First-principles data

* AuAsTe4 [C2/m]: DFT (PBEsol) formation energy 0.0 eV per atom
* Li4BaCu2 [P4/mmm]: DFT (r2SCAN) formation energy 0.1 eV per atom
* Ba2ZnTeO6 [R-3m]: r2SCAN+rVV10 formation energy -2.3 eV per atom
* chromium orthovanadate [C2/m]: r2SCAN+U formation energy -2.3 eV per atom